First-principles data

| crystal | symmetry | theory | remark | magnetic moment [μB per formula unit] |
|---|---|---|---|---|
| Ca3Pr5Zn4 | P4/mmm | r2SCAN meta-GGA | 4f moments left out | 0.00 |
| Co2Cu3Ni3 | Pm | DFT (PBEsol) | another spin order may be lower | 4.6 |